Within HSE06+BSE, GaHCl (I4/mmm) is found to have a binding energy of the lowest direct exciton of 0.769 eV, an energy of the lowest bright exciton of 3.221 eV and a refractive index at 589 nm with excitons of 2.243. Te2SeSO8 (Cm) (+1% uniaxial strain along [010], other dimensions held) was studied in G0W0+BSE, where its binding energy of the lowest direct exciton equals 0.475 eV, its energy of the lowest bright exciton equals 4.253 eV and its refractive index at 589 nm with excitons equals 2.228. Within HSE06+BSE, hexagonal BaGeTeO₆ (P6̄c2, No. 188) is found to have a binding energy of the lowest direct exciton of 1.198 eV and a refractive index at 589 nm with excitons of 1.880. NaLuTe2 (R-3m) was studied in HSE06+BSE (remark: doubtful), where its binding energy of the lowest direct exciton equals 0.390 eV, its energy of the lowest bright exciton equals 2.741 eV and its refractive index at 589 nm with excitons equals 3.287. triclinic RbCdYBr₅Cl (P1, No. 1) (+2% uniaxial strain parallel to [001]) was studied in HSE06+BSE, where its binding energy of the lowest direct exciton equals 0.992 eV, its energy of the lowest bright exciton equals 3.686 eV and its refractive index at 589 nm with excitons equals 1.939. Within HSE06+BSE, tetragonal CsK₂AsO₄ (I4̄2m, No. 121) (at 5 GPa) is found to have a binding energy of the lowest direct exciton of 1.374 eV and a refractive index at 589 nm with excitons of 1.735. Within HSE06+BSE, hexagonal Y₂CN₂O₂ (P6₃/mmc, No. 194) (+2.25% uniaxial strain parallel to [0001]) is found to have a binding energy of the lowest direct exciton of 0.748 eV and a refractive index at 589 nm with excitons of 2.051. Within HSE06+BSE, C14H12Cl6Si2 (P-1) is found to have a binding energy of the lowest direct exciton of 1.905 eV, an energy of the lowest bright exciton of 4.327 eV and a refractive index at 589 nm with excitons of 1.842. orthorhombic BaCdF₄ (Cmcm, No. 63) (at the lattice parameters of BaMgF₄) was studied in HSE06+BSE, where its binding energy of the lowest direct exciton equals 0.835 eV and its refractive index at 589 nm with excitons equals 1.673. scheelite-type YVO4 (I41/a) was studied in HSE06+BSE, where its binding energy of the lowest direct exciton equals 1.039 eV, its energy of the lowest bright exciton equals 3.816 eV and its refractive index at 589 nm with excitons equals 2.257. Experiment gives YVO4 (tetragonal, I41/amd) a refractive index of 2.1 (single crystal, average index). Within G0W0+BSE, tetragonal LiCdPO₄ (I4̄, No. 82) is found to have a binding energy of the lowest direct exciton of 1.266 eV, an energy of the lowest bright exciton of 5.712 eV and a refractive index at 589 nm with excitons of 1.648. Within G0W0+BSE, monoclinic aluminum tantalate (C2/m, No. 12) is found to have a binding energy of the lowest direct exciton of 1.197 eV, an energy of the lowest bright exciton of 5.705 eV and a refractive index at 589 nm with excitons of 1.955. monoclinic silica (C2, No. 5) (-0.75% uniaxial strain parallel to [100]) was studied in HSE06+BSE, where its binding energy of the lowest direct exciton equals 1.602 eV and its refractive index at 589 nm with excitons equals 1.495. In experiments on unstrained SiO2 (quartz, P3121), the refractive index is 1.55 (average index). In experiments on unstrained SiO2 (α-quartz, P3121), the exciton binding energy is 0.6 eV (single crystal, approximate, absorption edge minus first exciton peak). trigonal AlSCl (P3m1, No. 156) ([11̄00] axis strained by +1.5%, remaining dimensions unchanged) was studied in HSE06+BSE, where its binding energy of the lowest direct exciton equals 0.427 eV, its energy of the lowest bright exciton equals 4.548 eV and its refractive index at 589 nm with excitons equals 2.075. cubic AgBC₄P₄ (P4̄3m, No. 215) was studied in HSE06+BSE, where its binding energy of the lowest direct exciton equals 1.415 eV and its energy of the lowest bright exciton equals 2.897 eV. monoclinic SrZrSi₂O₇ (C2, No. 5) was studied in HSE06+BSE, where its binding energy of the lowest direct exciton equals 1.441 eV, its energy of the lowest bright exciton equals 5.289 eV and its refractive index at 589 nm with excitons equals 1.895.